DFT results

Q: What does r2SCAN meta-GGA give for Ti6RhSb2 [P-62m]?
A: The Sb 5p orbital occupancy per atom is 3.8 and the barycentre of the filled part of the Sb 5p band referenced to the Fermi energy is -3.90 eV.

Task: estimate the r2SCAN meta-GGA result for tetragonal NiCu4Au5 [#123].
Answer: Ni 3d orbital occupancy per atom 9.0, barycentre of the filled part of the Ni 3d band referenced to the Fermi energy -1.02 eV, Cu 3d orbital occupancy per atom 9.8, barycentre of the filled part of the Cu 3d band referenced to the Fermi energy -2.51 eV, Au 5d orbital occupancy per atom 9.7 and barycentre of the filled part of the Au 5d band referenced to the Fermi energy -4.80 eV

Task: estimate the r2SCAN meta-GGA result for hexagonal Li3Ca2YbPb3 [#187].
Answer: Yb 5d orbital occupancy per atom 1.8, barycentre of the filled part of the Yb 5d band referenced to the Fermi energy -2.70 eV, Yb 4f orbital occupancy per atom 13.7, barycentre of the filled part of the Yb 4f band referenced to the Fermi energy -0.61 eV, Pb 6s orbital occupancy per atom 1.6 and barycentre of the filled part of the Pb 6s band referenced to the Fermi energy -8.15 eV

Task: estimate the r2SCAN meta-GGA result for tetragonal HfNbSn [#107].
Answer: Sn 5p orbital occupancy per atom 2.8 and barycentre of the filled part of the Sn 5p band referenced to the Fermi energy -3.14 eV

Task: estimate the r2SCAN+rVV10 result for triclinic Re3Se4Cl [#2].
Answer: Re 5d orbital occupancy per atom 5.6, centre of gravity of the occupied Re 5d states with respect to the top of the valence band -3.24 eV, Se 4p orbital occupancy per atom 4.3, centre of gravity of the occupied Se 4p states with respect to the top of the valence band -3.27 eV, Cl 3p orbital occupancy per atom 5.4 and centre of gravity of the occupied Cl 3p states with respect to the top of the valence band -2.60 eV

Task: estimate the r2SCAN meta-GGA result for orthorhombic Y2Zn3In3 [#47].
Answer: Y 4d orbital occupancy per atom 2.6, barycentre of the filled part of the Y 4d band referenced to the Fermi energy -1.81 eV, Zn 3d orbital occupancy per atom 10, barycentre of the filled part of the Zn 3d band referenced to the Fermi energy -7.15 eV, In 5s orbital occupancy per atom 1.2 and barycentre of the filled part of the In 5s band referenced to the Fermi energy -5.52 eV

Q: What does r2SCAN meta-GGA give for tetragonal YNiCuSn2 [#119]?
A: The Sn 5s orbital occupancy per atom is 1.4, the barycentre of the filled part of the Sn 5s band referenced to the Fermi energy is -8.10 eV, the Sn 5p orbital occupancy per atom is 3.1 and the barycentre of the filled part of the Sn 5p band referenced to the Fermi energy is -3.22 eV.

Task: estimate the r2SCAN+rVV10 result for tetragonal NaInGeSe4 [#82].
Answer: Se 4p orbital occupancy per atom 4.5 and centre of gravity of the occupied Se 4p states with respect to the top of the valence band -1.68 eV

Task: estimate the r2SCAN meta-GGA result for Cs2TeF6 [P63mc].
Answer: F 2p orbital occupancy per atom 5.7 and centre of gravity of the occupied F 2p states with respect to the top of the valence band -3.26 eV

Q: What does r2SCAN meta-GGA give for monoclinic Nd4Cu(TeO3)5Cl3 [#5]?
A: The Nd 5d orbital occupancy per atom is 1.1, the centre of gravity of the occupied Nd 5d states with respect to the top of the valence band is -5.20 eV, the Cu 3d orbital occupancy per atom is 9.8, the centre of gravity of the occupied Cu 3d states with respect to the top of the valence band is -0.55 eV, the Te 5s orbital occupancy per atom is 1.3 and the centre of gravity of the occupied Te 5s states with respect to the top of the valence band is -10.09 eV.

Q: What does r2SCAN meta-GGA give for orthorhombic La3Ir2Si3 [#63]?
A: The Si 3p orbital occupancy per atom is 2.8 and the barycentre of the filled part of the Si 3p band referenced to the Fermi energy is -2.94 eV.

Q: What does r2SCAN meta-GGA give for tetragonal Rb2In7Bi [#115]?
A: The Bi 6s orbital occupancy per atom is 1.7, the barycentre of the filled part of the Bi 6s band referenced to the Fermi energy is -10.93 eV, the Bi 6p orbital occupancy per atom is 3.2 and the barycentre of the filled part of the Bi 6p band referenced to the Fermi energy is -2.87 eV.

Task: estimate the r2SCAN meta-GGA result for rhombohedral Pr3Pt4 [#148].
Answer: Pr 5d orbital occupancy per atom 2.1, barycentre of the filled part of the Pr 5d band referenced to the Fermi energy -3.08 eV, Pt 5d orbital occupancy per atom 9.0 and barycentre of the filled part of the Pt 5d band referenced to the Fermi energy -3.10 eV

Q: What does r2SCAN meta-GGA give for monoclinic Mg4Cu2Ga5 [#10]?
A: The Cu 3d orbital occupancy per atom is 9.8, the barycentre of the filled part of the Cu 3d band referenced to the Fermi energy is -3.48 eV, the Ga 4s orbital occupancy per atom is 1.3, the barycentre of the filled part of the Ga 4s band referenced to the Fermi energy is -6.23 eV, the Ga 4p orbital occupancy per atom is 2.6 and the barycentre of the filled part of the Ga 4p band referenced to the Fermi energy is -3.41 eV.

Task: estimate the r2SCAN meta-GGA result for tetragonal Zr2TiPt4Sb4 [#121].
Answer: Zr 4d orbital occupancy per atom 3.0, centre of gravity of the occupied Zr 4d states with respect to the top of the valence band -2.76 eV, Ti 3d orbital occupancy per atom 2.8, centre of gravity of the occupied Ti 3d states with respect to the top of the valence band -2.04 eV, Pt 5d orbital occupancy per atom 8.9 and centre of gravity of the occupied Pt 5d states with respect to the top of the valence band -3.98 eV

Task: estimate the r2SCAN meta-GGA result for tetragonal Y2RhAu [#123].
Answer: Y 4d orbital occupancy per atom 2.1, barycentre of the filled part of the Y 4d band referenced to the Fermi energy -2.53 eV, Rh 4d orbital occupancy per atom 8.4, barycentre of the filled part of the Rh 4d band referenced to the Fermi energy -2.22 eV, Au 5d orbital occupancy per atom 9.5 and barycentre of the filled part of the Au 5d band referenced to the Fermi energy -5.35 eV

Q: What does r2SCAN meta-GGA give for K2B12H12 [Fm-3]?
A: The K 3p orbital occupancy per atom is 6.0, the centre of gravity of the occupied K 3p states with respect to the top of the valence band is -11.54 eV, the B 2p orbital occupancy per atom is 2.5, the centre of gravity of the occupied B 2p states with respect to the top of the valence band is -2.20 eV, the H 1s orbital occupancy per atom is 1.0 and the centre of gravity of the occupied H 1s states with respect to the top of the valence band is -2.41 eV.

Q: What does r2SCAN meta-GGA give for trigonal Zr2Rh3Cd [#164]?
A: The Zr 4d orbital occupancy per atom is 2.9, the barycentre of the filled part of the Zr 4d band referenced to the Fermi energy is -3.15 eV, the Rh 4d orbital occupancy per atom is 8.4, the barycentre of the filled part of the Rh 4d band referenced to the Fermi energy is -3.03 eV, the Cd 4d orbital occupancy per atom is 9.9 and the barycentre of the filled part of the Cd 4d band referenced to the Fermi energy is -9.18 eV.

Task: estimate the r2SCAN meta-GGA result for trigonal NaDy(SO4)2·H2O [#152].
Answer: Dy 5d orbital occupancy per atom 1.2, centre of gravity of the occupied Dy 5d states with respect to the top of the valence band -3.87 eV, H 1s orbital occupancy per atom 0.3, centre of gravity of the occupied H 1s states with respect to the top of the valence band -6.60 eV, S 3p orbital occupancy per atom 1.2 and centre of gravity of the occupied S 3p states with respect to the top of the valence band -5.99 eV